[revTPSS] B2 TiCo (Pm-3m): total spin moment = 0.89 μB/formula unit
[r²SCAN+U+rVV10] CoAgCaCl₅ (C2/c): total magnetic moment = 0.00 μB/formula unit